| Compound | Symmetry | Method | Splitting between majority- and minority-spin CBMs [eV] |
|---|---|---|---|
| CrF4 | I41md | r2SCAN+U | 0.00 |
| Cr1 F4 Na2 | P2$_{1}$/c | DFT-r2SCAN | 0.03 |
| O4 Ta1 V1 | Pnc2 | r2SCAN+rVV10 | 1.06 |